Calculated properties

WC run on Li2Mg2CS (No. 99) finished: cell volume V (Z = 1) = 96.68 Å³
PET-OMat-S (machine-learned potential) run on sodium strontium lead chloride Na2SrPbCl6 (No. 146) finished: cell volume V (hexagonal axes, Z = 3) = 892.5 Å³
r2SCAN+rVV10 run on barium arsenide BaAs2 (No. 15) finished: cell volume V = 373.3 Å³, number of atoms in the cell = 12
r2SCAN+rVV10 run on VIr2Ni2 intermetallic (No. 12) finished: cell volume V = 123.8 Å³, number of formula units Z = 2
optB88-vdW run on RhAg intermetallic (No. 221) finished: cell volume V = 32.43 Å³, number of atoms in the cell = 2
r2SCAN+rVV10 run on Li2CaMg2HfN4 (P-3m1) finished: cell volume V (10 atoms) = 113.3 Å³
GFN1-xTB (tight binding) run on AlIn3NP3 (No. 8) finished: cell volume V = 359.3 Å³, number of formula units Z = 2, volume per atom = 22.46 Å³
r2SCAN meta-GGA run on Sn3Si (Pmma) finished: cell volume V = 248.5 Å³, number of atoms in the cell = 8